Ir2RhPt in I-4m2; LDA; volume of the conventional unit cell 111.8 Å³; number of atoms in the cell 8
AsI3 in R-3; MACE-MPA-0 (a learned potential that was trained on PBE), at its own relaxed structure and not DFT's; volume of the conventional unit cell (hexagonal axes) 1059 Å³; number of atoms in the cell 24; volume per atom 44.13 Å³
cubic perovskite RbCuF3; r2SCAN; volume of the conventional unit cell (Z = 1) 67.55 Å³
fcc Pt; GFN1-xTB (tight binding); volume of the conventional unit cell (4 atoms) 69.13 Å³
K2Au4AsPSe8 in P222; r2SCAN; volume of the conventional unit cell 463.6 Å³; number of formula units Z 1
Sb3AsS3 in R3m; MACE-MPA-0 (machine-learned potential); volume of the conventional unit cell (hexagonal axes, Z = 3) 646.7 Å³
Gd14Cu13AuO42 in R-3; r2SCAN; volume of the conventional unit cell (hexagonal axes) 2312 Å³; number of atoms in the cell 210; volume per atom 11.01 Å³
NaSbTeO6 in P321; r²SCAN+rVV10; volume of the conventional unit cell (Z = 3) 324.3 Å³
Na5AuCl4 in C2/m; r2SCAN; volume of the conventional unit cell (20 atoms) 455.1 Å³
MgUHf22O24N16 in Pm; r²SCANh; volume of the conventional unit cell (64 atoms) 890.2 Å³
Nb2MoZn in P4/mmm; optB88-vdW; volume of the conventional unit cell 66.10 Å³; number of formula units Z 1; volume per atom 16.52 Å³
MgPdCl6 in R3; r²SCAN+rVV10; volume of the conventional unit cell (hexagonal axes, 24 atoms) 553.9 Å³